Simulation summary

ZrTi₂N (space group No. 65) by DFT (r2SCAN) -> cell volume per atom 15 Å³/atom
La₅BiS₄ (space group No. 12) by r2SCAN+rVV10 -> ratio of absorption cross-section to particle volume for a small sphere suspended in water at wavelengths of 400 to 700 nm 20 μm²/μm³, ratio of absorption cross-section to particle volume for a small sphere suspended in water at wavelengths of 700 to 1350 nm 22 μm²/μm³
Rb₂Te₂ (space group No. 189) by r2SCAN+rVV10 and r2SCAN -> position of the strongest Raman peak 170 1/cm, Raman peak area percent (strongest line) 67, scattering efficiency per unit path length and solid angle of the strongest Raman peak 13000 ×10⁻⁹ per cm per sr, summed Raman efficiency ΣS_i (all peaks) 19000 ×10⁻⁹ per cm per sr, mean optical dielectric constant 4.00
Cr₂MnFe (space group No. 216) by DFT (r2SCAN) -> mass density 7.09 g/cm^3
RbMgIn₂Cl₅ (space group No. 71) by r2SCAN+rVV10 -> hole effective mass along the c axis 0.40 m₀, mh* along a 3.6 m₀, mh* along b 5.0 m₀
Y2CdGe2 (space group P4/mbm) by DFT (r2SCAN) -> shear modulus 53 GPa, Young's modulus 130 GPa
C₁₆H₁₇IN₂O₃ (space group No. 2) by r2SCAN+rVV10 -> effective electron mass at 4° to the [01−1] direction 2.5 m₀, effective electron mass at 6° to the [111] direction 12 m₀, effective mass of electrons at an angle of 24° to the normal of the (100) plane 16 m₀
Y₂MgCu₂ (space group No. 127), (110) surface plane, terminated by a half layer of Mg, with Y beneath by DFT (r2SCAN) -> change in distance of the outermost Mg atoms from the slab midplane on relaxation -0.27 Å
La₄SbAs₂S (space group No. 74) by r2SCAN+rVV10 -> interband ε2 averaged over 800–2500 nm 1.1
TlGd(PO₄)₂ (space group No. 119) by hybrid DFT (HSE06) -> calculated smallest valence-to-conduction band separation at the same k-point 3.43 eV, calculated E_gap with SO coupling 3.45 eV
Ca₂Rh₂ZnAl (space group No. 72) by DFT (r2SCAN) -> reflectivity at 450 nm 56 %, reflectivity at 550 nm 57 %, reflectivity at 633 nm 60 %, reflectivity at 650 nm 61 %
MgHg₅S₆ (space group No. 21) by PET-MAD-S 1.6 (machine-learned potential) -> bulk modulus K 55 GPa
MoTeSe on PtTeS by r2SCAN+rVV10 with HSE06 band edges (remark: this method failed a lab check: barrier for holes) -> valence band lineup (bottom layer measured from the top layer) -0.565 eV
LuIrSi (space group No. 62) by r2SCAN+SOC (remark: The undoped crystal's own electrons and holes change the coefficient by 10 μV/K or more up to 10²¹ per cm³ at 300 K, up to 10²¹ at 600 K and up to 10²¹ at 900 K, and the second set's often at heavier doping and lower temperature too. Those values, of which some even have their sign reversed, hang on the overlap, and on giving electrons and holes the same relaxation time. HSE06 gives these bands no gap) -> intrinsic charge-carrier density (ni, 300 K) 1.7e+21 cm^-3, intrinsic charge-carrier density (ni, 600 K) 1.7e+21 cm^-3, intrinsic charge-carrier density (ni, 900 K) 1.8e+21 cm^-3
Ce4AuN4Br3 (space group Amm2) by hybrid DFT (HSE06) -> calculated VBM–CBM gap 2.1 eV
LaYO₂(CN₂) (space group No. 156), absolute temperature 300 K by DFT (r2SCAN) -> cubic anharmonic force as a percentage of the harmonic force at classical thermal displacements 16, 4ph percentage of the scattering rate of heat-carrying modes 20, percent of lattice heat conduction due to interband phonon tunneling 8
C₅N₆ (space group No. 154) by DFT (r2SCAN) -> mass density 1.45 g/cm^3, signed distance to the hull of all other phases (positive above) 559 meV/atom, cohesive energy Ec 5.52 eV/atom
Ti2PtSi2 (space group P4/mbm) by DFT (r2SCAN) -> Fermi-level DOS including spin-orbit effects 0.60 per eV per atom, E_coh (SOC) 5.68 eV/atom
NaCd₂CrF₈ (space group No. 65) by r2SCAN+U -> energy above hull (E_hull) 32 meV/atom, mass density 4.50 g/cm^3
ordered In₀.₅Al₀.₅Sb (space group No. 160), aluminum vacancy, Δμ at the growth limit of lowest defect ΔHf by r2SCAN+rVV10 with HSE06 band edges -> E_form (EF at midgap) 1.59 eV
Sr₃W₂O₉ (space group No. 15) by DFT (r2SCAN) -> rms displacement of Sr along the a axis at 298 K 0.091 Å, rms vibrational amplitude of Sr in the b direction at 298 K 0.091 Å, Sr c-axis RMS displacement at 298 K 0.099 Å, rms displacement of W along the a axis at 298 K 0.063 Å, rms vibrational amplitude of W in the b direction at 298 K 0.065 Å, W c-axis RMS displacement at 298 K 0.060 Å
Tl2CdCl4 (space group Pbam) by r2SCAN+rVV10 -> band gap pressure coefficient -248 meV/GPa, calculated V(dE_g/dV) 5.50 eV, calculated aV (lowest direct gap) 5.65 eV, incompressibility K 22.2 GPa
Fr₃ScO₃ (space group No. 12) by r2SCAN+rVV10 -> mean Bader charge on francium atoms 0.80 e, mean Bader charge on scandium atoms 1.93 e, mean Bader charge on oxygen atoms -1.44 e
La₂CrCoO₆ (space group No. 148) by HSE03 -> effective mass of electrons 1.58 m₀
ScSeS (space group No. 2) by mTASK (remark: doubtful) -> mh* (harmonic average over directions) 0.348 m₀
SrFeCoP₂ (space group No. 119) by DFT (r2SCAN) -> Fe 3d PDOS per atom integrated over occupied states 7.1, barycentre of the filled part of the Fe 3d band referenced to the Fermi energy -2.18 eV, Co 3d PDOS per atom integrated over occupied states 8.0, barycentre of the filled part of the Co 3d band referenced to the Fermi energy -2.42 eV, P 3p PDOS per atom integrated over occupied states 4.0, barycentre of the filled part of the P 3p band referenced to the Fermi energy -4.49 eV
Ti₂Sn (space group No. 194), +3% [11-20] uniaxial strain, lateral dimensions fixed by hybrid DFT (HSE06) -> elastic strain energy 11.47 meV/atom, axial stress under uniaxial loading (tensile positive) 6.639 GPa
Hf₂TiN₂ (space group No. 12) by DFT (r2SCAN) -> shear modulus 133 GPa, Young's modulus 331 GPa
W₃N₂ (space group No. 167) by DFT-PBEsol -> ΔHf -0.2 eV/atom
Mo2Si3C5 (space group R3m), -1.5% uniaxial strain along [0001], other dimensions held by DFT (r2SCAN) -> lowest optical phonon frequency at Γ (imaginary shown as negative) 77.81 1/cm
YAG (Y₃Al₅O₁₂), oxygen self-interstitial by r2SCAN with HSE06 band edges -> no-phonon line energy for hole trapping by the defect in charge state -2 3.46 eV, lattice reorganization energy λ (h⁺ capture, initial q = -2) 1.37 eV, mean phonon energy ħω for hole capture at q = -2 52 meV, HR factor S, lower limit (h⁺ capture, charge state -2) 26.2, ΔEb (classical, nonradiative hole capture, q = -2) 0.79 eV, peak emission energy Eem for hole capture at charge -2 (if radiative) 2.08 eV
CsMnMo2O8 (space group C2/m) by r2SCAN+U -> mean-field critical temperature 14 K, asymptotic Curie temperature -10 K